DFT results

| crystal | symmetry | method | result |
|---|---|---|---|
| Rb4IBr3 | I4/mmm | r²SCAN+rVV10 | distance to the convex hull 14 meV/atom; E$_{coh}$ 3.05 eV per atom; volumetric mass density 3.46 g/cm3; formation energy with SOC -1.897 eV per atom |
| rhombohedral Ti$_{5}$Al$_{2}$C$_{3}$ (0001) deposited on B2 YbIn (111) | - | r²SCAN+rVV10 | work per unit area to separate the interface into two free surfaces 2.89 J/m^2; shortest interatomic distance across the interface 2.95 Å; CPD 0.55 eV |